Calculated properties

ZrSn2S4Se2 [Cm] by GLLB-SC → directional harmonic mean hole mass ⟨1/m_h*⟩⁻¹ 0.477 m_e
trigonal BaMg2Sb2(0001) with a cubic LaMg(111) overlayer by r2SCAN+rVV10 with HSE06 band edges (remark: this method failed a lab check: a barrier's change between two metals on one substrate) → φ_Bn 0.22 eV, φ_Bp 0.94 eV
CdZn7O8 [P3m1] by HSE06@PBE → calculated min. direct gap 1.692 eV
langbeinite dithallium dicadmium sulfate by PBE0 → formation energy from the elements -1.41 eV atom⁻¹
Zn3AsIBr2 [Pm] by r2SCAN+rVV10 → calculated min. direct gap 1.85 eV, calculated energy gap including spin-orbit interaction 1.81 eV
gittinsite (CaZrSi2O7), Si-site vacancy (VSi) by r2SCAN with HSE06 band edges → unpaired-electron count n_unp at a net charge of -4 0.00
NaPuBe2H8 [P-3] by r²SCAN → real relative permittivity (n² − k²) at 633 nm 3.8, imaginary part of the dielectric function at 633 nm 0.64
PbSnTe2 [P4/mmm] by r2SCAN+rVV10 → ρ 7.31 g/cm3, decomposition energy ΔE_d (compound minus competing phases) 8 meV per atom, atomisation energy per atom 3.27 eV atom⁻¹
BaCuIrO5 [C2/c] by r2SCAN+U → net magnetic moment μ 0.00 μB per atom
dipraseodymium trioxide [Ia-3], temperature: 600 K by r²SCAN → phonon frequency at which cumulative κ_lat reaches 50% of the total 44 1/cm, phonon frequency at which cumulative κ_lat reaches 90% of the total 106 1/cm
MnIrAl2 [I4/mmm] by r²SCAN → 3d orbital population per Mn atom (occupied states) 5.8, normalized first moment of the occupied Mn 3d projected density of states about E_F -2.93 eV, 5d orbital population per Ir atom (occupied states) 8.2, normalized first moment of the occupied Ir 5d projected density of states about E_F -3.61 eV, 3p orbital population per Al atom (occupied states) 2.3, normalized first moment of the occupied Al 3p projected density of states about E_F -4.54 eV
MnFeSi2 [Fm-3m], Cu-for-Mn substitution (CuMn), 1-in-8 replacement by HSE → density of states N(E) averaged over approximately E_F ± 0.4 eV 0.163 states/eV per atom
Cs2TaF4 [Fmmm] by r2SCAN+D3(BJ) → atomic volume 19.6 Å³/atom
NaPbCrF6 [P-31c] by HSE → max abs(m) in Cr atomic spheres 2.44 Bohr magnetons
FrRbTl2Cl8 [I-4] by r2SCAN+rVV10 → formation energy from the elements -1.42 eV atom⁻¹
dibarium silicide [Pnma], p-type conduction by HSE06 + SOC → S (300 K, doping 1e+18 cm⁻³) 418 μV/K, S (300 K, doping 1e+19 cm⁻³) 227 μV/K, S (300 K, doping 1e+20 cm⁻³) 81 μV/K, S (300 K, doping 1e+21 cm⁻³) 52 μV/K
(100)-oriented cubic Laves phase GdRh2 surface, a half-occupied layer of Gd termination above 2 Rh by r²SCAN → workfunction 3.57 eV
Ca2AcNbO6 [Pc] by r²SCAN → energy above the ground-state hull 0.0 meV per atom, atomisation energy per atom 6.47 eV atom⁻¹, ρ 5.88 g/cm3, formation energy E_f calculated with spin–orbit coupling (SOC) -3.354 eV atom⁻¹
Tl3Ca2SbO6 [C2/m] by r²SCAN → formation energy from the elements -1.82 eV atom⁻¹
Zn2Ga4Al3 [P3m1] by r²SCAN → atomic volume 16.6 Å³/atom
TlGaF6 [R-3], +3% biaxial strain in the (0001) plane by G0W0+BSE → binding energy E_bind of the lowest momentum-direct exciton 1.065 eV, lowest dipole-allowed exciton energy 5.943 eV, index of refraction at 589 nm (excitons included) 1.548
Pd8InSn2 [C2/m] by r²SCAN → average partial charge on palladium by Bader partitioning -0.30 e, average partial charge on indium by Bader partitioning 0.78 e, average partial charge on tin by Bader partitioning 0.83 e
Zr3GaO [Cmcm] by r²SCAN → bulk modulus K 153 GPa
U5Mo10B24 [Pmmn] by r²SCAN → 2p orbital population per B atom (occupied states) 2.3, normalized first moment of the occupied B 2p projected density of states about E_F -4.84 eV